First-principles data

Formula	Space group	Case	Functional	Remark	Result
monoclinic BaZn2(PO4)2	P2_1/c, no. 14	Zn_i, in the growth environment that most promotes this defect	r²SCAN with HSE06 band edges	further charges may be stable	formation energy with Fermi level at valence band top (charge +2) -4.71 eV; formation energy with Fermi level at valence band top (charge +1) -1.20 eV; formation energy with Fermi level at valence band top (charge 0) 2.12 eV
AgMg2AlSe4	I-42m	Sc on Mg's site, in the growth that favours it most	r²SCAN+rVV10 with HSE06 band edges	further charges may be stable	formation energy with Fermi level at valence band top (charge +1) -0.36 eV; formation energy with Fermi level at valence band top (charge 0) 1.83 eV; formation energy with Fermi level at valence band top (charge -1) 5.02 eV
monoclinic Sr(SCN)2	C2/c, no. 15	N_S, in equilibrium with the host's decomposition products	r²SCAN with HSE06 band edges	-	formation energy with Fermi level at valence band top (charge +1) 1.29 eV; formation energy with Fermi level at valence band top (charge 0) 1.95 eV; formation energy with Fermi level at valence band top (charge -1) 3.65 eV
orthorhombic HoCuS2	Pnma, no. 62	Vac_S, Wyckoff 4c, x = 0.3, y = 0.25, z = 0.26, in the chemical potential limit that most favors the defect	r²SCAN with HSE06 band edges	further charges may be stable	formation energy with Fermi level at valence band top (charge +2) 0.77 eV; formation energy with Fermi level at valence band top (charge +1) 2.17 eV; formation energy with Fermi level at valence band top (charge 0) 3.29 eV; formation energy with Fermi level at valence band top (charge -1) 6.04 eV; formation energy with Fermi level at valence band top (charge -2) 9.02 eV
Ag2BeSnS4	I-4	Sn vacancy, in the growth that favours it most	r²SCAN with HSE06 band edges	further charges may be stable	formation energy with Fermi level at valence band top (charge +2) 1.16 eV; formation energy with Fermi level at valence band top (charge +1) 1.64 eV; formation energy with Fermi level at valence band top (charge 0) 2.82 eV; formation energy with Fermi level at valence band top (charge -1) 3.86 eV; formation energy with Fermi level at valence band top (charge -2) 5.22 eV; formation energy with Fermi level at valence band top (charge -3) 7.72 eV
CdGeP2 chalcopyrite	-	C_P, in the growth environment that most promotes this defect	r²SCAN with HSE06 band edges	-	formation energy with Fermi level at valence band top (charge 0) 3.03 eV; formation energy with Fermi level at valence band top (charge -1) 3.05 eV
monoclinic Ca3Ga2P4	C2/c, no. 15	Li_Ca, at (0.12, 0.37, 0.98), Wyckoff 8f, defect E_form minimized over allowed chemical potentials	r²SCAN with HSE06 band edges	-	formation energy with Fermi level at valence band top (charge 0) 1.05 eV; formation energy with Fermi level at valence band top (charge -1) 1.07 eV
orthorhombic BaIn2Se4	Fddd, no. 70	K_Ba, 8b site (0.12, 0.12, 0.62), under growth conditions most favorable to the defect	r²SCAN+rVV10 with HSE06 band edges	further charges may be stable	formation energy with Fermi level at valence band top (charge 0) 0.95 eV; formation energy with Fermi level at valence band top (charge -1) 1.37 eV
Ca4Al2Si2O11	C2	Al vacancy, in the growth that favours it most	r²SCAN with HSE06 band edges	further charges may be stable	formation energy with Fermi level at valence band top (charge +2) 3.30 eV; formation energy with Fermi level at valence band top (charge +1) 3.77 eV; formation energy with Fermi level at valence band top (charge 0) 5.12 eV; formation energy with Fermi level at valence band top (charge -1) 6.63 eV; formation energy with Fermi level at valence band top (charge -2) 7.64 eV; formation energy with Fermi level at valence band top (charge -3) 9.94 eV
tetragonal ordered In0.5Al0.5Sb	I-42d, no. 122	C_Sb, in the growth environment that most promotes this defect	r²SCAN+rVV10 with HSE06 band edges	-	formation energy with Fermi level at valence band top (charge 0) 2.77 eV; formation energy with Fermi level at valence band top (charge -1) 2.79 eV
defect zinc-blende Si3P4	-	C_P, in the growth environment that most promotes this defect	r²SCAN with HSE06 band edges	-	formation energy with Fermi level at valence band top (charge 0) 2.08 eV; formation energy with Fermi level at valence band top (charge -1) 2.69 eV
monoclinic AgIr(SO4)2	C2/m, no. 12	F_O, 4i site at (0.29, 0, 0.89), under the growth conditions most favorable for the defect	r²SCAN with HSE06 band edges	-	formation energy with Fermi level at valence band top (charge +1) 0.34 eV; formation energy with Fermi level at valence band top (charge -1) 3.24 eV
monoclinic Mg2Cd2Te3Se	C2, no. 5	F_Te, Wyckoff position 2a at (0, 0.26, 0), chemical potentials most favourable to the defect	r²SCAN+rVV10 with HSE06 band edges	-	formation energy with Fermi level at valence band top (charge +1) 0.20 eV; formation energy with Fermi level at valence band top (charge -1) 3.33 eV
rhombohedral Ba2LaSbO6	R-3, no. 148	H_i, in the growth environment that most promotes this defect	r²SCAN with HSE06 band edges	-	formation energy with Fermi level at valence band top (charge +1) -1.65 eV; formation energy with Fermi level at valence band top (charge 0) 3.13 eV; formation energy with Fermi level at valence band top (charge -1) 6.20 eV
tetragonal BaZrN2	P4/nmm, no. 129	Al_Zr, in the growth environment that most promotes this defect	r²SCAN with HSE06 band edges	-	formation energy with Fermi level at valence band top (charge +2) 1.85 eV; formation energy with Fermi level at valence band top (charge 0) 2.21 eV; formation energy with Fermi level at valence band top (charge -1) 2.92 eV
monoclinic InSiS3	C2/m, no. 12	O_S, 4i site at (0.31, 0, 0.11), under the growth conditions most favorable for the defect	r²SCAN+rVV10 with HSE06 band edges	further charges may be stable	formation energy with Fermi level at valence band top (charge +2) 0.02 eV; formation energy with Fermi level at valence band top (charge 0) 1.06 eV